{"compound": "fcc Pd (100)/cubic PbS (100) interface", "method": "r2SCAN+rVV10", "smallest cross-interface atomic separation [angstrom]": 2.33}
{"compound": "hexagonal PtSb (101̄0)/CaFe2O4-type SrIn₂O₄ (100) interface", "method": "r2SCAN+rVV10", "smallest cross-interface atomic separation [angstrom]": 2.04, "potential step due to the interface dipole [eV]": 0.11}
{"compound": "SiO₂ (001) (I4̄2d)/cubic SrS (100) interface", "method": "r2SCAN+rVV10", "smallest cross-interface atomic separation [angstrom]": 2.10}
{"compound": "tetragonal AlInP₂ (001) [zincblende (100)]/cubic CuBr (100) interface, lattice match 2", "method": "r2SCAN+rVV10", "min. cross-interface atomic distance [angstrom]": 2.16}
{"compound": "L12 CuAu₃ (110)/perovskite YScO₃ (001) interface", "method": "r2SCAN+rVV10", "smallest cross-interface atomic separation [angstrom]": 1.89, "potential step due to the interface dipole [eV]": 0.26}
{"compound": "tetragonal CdSnP₂ (100)/chalcopyrite MgGeAs₂ (100) interface, lattice match 2", "method": "r2SCAN+rVV10", "min. cross-interface atomic distance [angstrom]": 2.36}
{"compound": "β-MoTe₂ (001)/cubic CdSe (110) interface, lattice match 2", "method": "r2SCAN+rVV10", "smallest cross-interface atomic separation [angstrom]": 3.49, "potential step due to the interface dipole [eV]": -0.298}
{"compound": "TiSi₂ (111) (Fddd)/scheelite-type HfGeO₄ (103) interface", "method": "r2SCAN+rVV10", "smallest cross-interface atomic separation [angstrom]": 1.71, "potential step due to the interface dipole [eV]": 0.07}
{"compound": "Fm-3m LaBi(100) on Fm-3m Li2Te(110)", "method": "r2SCAN+rVV10", "smallest cross-interface atomic separation [angstrom]": 2.85, "potential step due to the interface dipole [eV]": 0.306}
{"compound": "orthorhombic GaO₂H (100)/trigonal SiO₂ (101̄1) interface, lattice match 2", "method": "r2SCAN+rVV10", "smallest cross-interface atomic separation [angstrom]": 1.66}
{"compound": "cubic LaRh₂ (110)/SiC (110) (F4̄3m) interface", "method": "r2SCAN+rVV10", "smallest cross-interface atomic separation [angstrom]": 2.12, "potential step due to the interface dipole [eV]": -1.45}
{"compound": "tetragonal AlGaAs₂ (001) [zincblende (100)]/zinc-blende BeTe (100) interface, lattice match 2", "method": "r2SCAN+rVV10", "min. cross-interface atomic distance [angstrom]": 2.25}
{"compound": "palmierite-type Sr₃V₂O₈ (0001)/trigonal SiO₂ (101̄0) interface", "method": "r2SCAN+rVV10", "smallest cross-interface atomic separation [angstrom]": 1.68}
{"compound": "cubic InP (100)/cubic CuI (100) interface, lattice match 2", "method": "r2SCAN+rVV10", "min. cross-interface atomic distance [angstrom]": 2.19}
{"compound": "tetragonal Ta₂Si (112)/monoclinic Ta₂O₅ (100) interface", "method": "r2SCAN+rVV10", "smallest cross-interface atomic separation [angstrom]": 2.07, "potential step due to the interface dipole [eV]": -0.461}
{"compound": "C2/c Bi2Se3O10(11-1) on P42/mnm TiO2(100)", "method": "r2SCAN+rVV10", "smallest cross-interface atomic separation [angstrom]": 2.02}